First-principles data

Q: What does PET-MAD (on structures that it relaxed, not DFT) give for a (110)-oriented surface of VCr$_3$B$_4$ [Cm]?
A: The MLIP activation barrier E$_a$ for H$_2$O dissociation from the gas phase at MLIP-optimized geometries is 0.05 eV and the energy barrier for H$_2$O(ads) dissociation from a machine learning force field (MLFF), with structures optimised by the same model is 0.86 eV.